Calculated properties

compound; symmetry; theory; volume of the conventional unit cell [Å³]; number of atoms in the cell
VZnAl2; I-4m2; GGA-PBEsol; 112.5; 8